CsVO2(SeO3) [#4]
functional: r2SCAN
max. EO coefficient r_ij: 6.66 pm/V
maximum electro-optic figure of merit n³r: 36.0 pm/V
largest electro-optic n³r normalised to the permittivity along the field: 4.70 pm/V

HgZnS2 [#8]
functional: r2SCAN
max. EO coefficient r_ij: 10.3 pm/V
maximum electro-optic figure of merit n³r: 195 pm/V
largest electro-optic n³r normalised to the permittivity along the field: 12.5 pm/V

Ag2In2GeS6 [#9]
functional: r2SCAN
max. EO coefficient r_ij: 2.68 pm/V
maximum electro-optic figure of merit n³r: 40.4 pm/V
largest electro-optic n³r normalised to the permittivity along the field: 3.99 pm/V

Bi2ZnPdO6 [#146]
functional: r2SCAN
max. EO coefficient r_ij: 9.53 pm/V
maximum electro-optic figure of merit n³r: 235 pm/V
largest electro-optic n³r normalised to the permittivity along the field: 7.35 pm/V

Al5C3N [#186]
functional: r2SCAN
max. EO coefficient r_ij: 0.93 pm/V
maximum electro-optic figure of merit n³r: 16.9 pm/V
largest electro-optic n³r normalised to the permittivity along the field: 1.18 pm/V

BaTaVO6 [P3]
functional: r2SCAN
max. EO coefficient r_ij: 7.02 pm/V
maximum electro-optic figure of merit n³r: 63.2 pm/V
largest electro-optic n³r normalised to the permittivity along the field: 3.53 pm/V

AgHg2BS4 [#31]
functional: r2SCAN
max. EO coefficient r_ij: 10.3 pm/V
maximum electro-optic figure of merit n³r: 244 pm/V
largest electro-optic n³r normalised to the permittivity along the field: 12.8 pm/V

Bi(SeO3)Cl [P212121]
functional: r2SCAN
max. EO coefficient r_ij: 4.00 pm/V
maximum electro-optic figure of merit n³r: 30.8 pm/V
largest electro-optic n³r normalised to the permittivity along the field: 1.86 pm/V

BaSrZnP2 [#36]
functional: r²SCAN and r²SCAN+rVV10
max. EO coefficient r_ij: 2.00 pm/V
maximum electro-optic figure of merit n³r: 52.4 pm/V
largest electro-optic n³r normalised to the permittivity along the field: 2.82 pm/V

YCuSe2 [P3m1]
functional: r2SCAN
max. EO coefficient r_ij: 2.78 pm/V
maximum electro-optic figure of merit n³r: 70.3 pm/V
largest electro-optic n³r normalised to the permittivity along the field: 5.77 pm/V

Hf3O3N2 [#8]
functional: r2SCAN
max. EO coefficient r_ij: 2.56 pm/V
maximum electro-optic figure of merit n³r: 29.5 pm/V
largest electro-optic n³r normalised to the permittivity along the field: 2.04 pm/V